DFT results

Ge3Si6C (Cm) was studied in r2SCAN+rVV10, where its volume of the unit cell (Z = 2) equals 373.6 Å³ and its volume per atom equals 18.68 Å³.

Within MACE-MPA-0 (machine-learned potential), CsRb2TaS2Se2 (Fmm2) is found to have a cell volume (Z = 4) of 1180 Å³.

K3SeH (Pm-3m) was studied in mBEEF, where its cell volume equals 140.3 Å³ and its number of formula units Z equals 1.

Within DFT-LDA, MgHfSb (P4/nmm) is found to have a volume of the conventional unit cell of 130.3 Å³ and a number of formula units Z of 2.

Within PET-OMat-S (machine-learned potential), Mn3Sn (P6_3/mmc) is found to have a cell volume V of 104.8 Å³ and a number of atoms in the cell of 8.

Ti2VRh9 (P-3m1) was studied in r2SCAN meta-GGA, where its cell volume V (Z = 1) equals 165.2 Å³.

Within r2SCAN meta-GGA, Ba2Zn2O2SeTe (P3m1) is found to have a unit cell volume of 195.6 Å³, a number of formula units Z of 1 and a volume per atom of 24.46 Å³.

BaSe2 (C2/c) was studied in PET-OMAD-S (machine-learned potential), where its volume of the conventional unit cell equals 378.5 Å³ and its number of formula units Z equals 4.